PET-OMAD-S (machine-learned potential) predicts that GaScIn2N4 in Cm, #8 has an E_f of -0.43 eV/atom.
r2SCAN+rVV10 gives BaMg2MnSe4 in Cmcm, #63 an E_f of -1.50 eV/atom.
DFT-r2SCAN gives V3Rh3Pd2 in Immm an E_f of -0.34 eV/atom.
r2SCAN+rVV10 gives Rb2Hg2PdI8 in C2/m, #12 an E_f of -0.75 eV/atom.